Simulation summary

* BaLaNiBiO6 (space group Cm), Mo substituting for Bi, 1 in 4: r2SCAN+rVV10 calculated highest occupied to lowest unoccupied eigenvalue gap 0.000 eV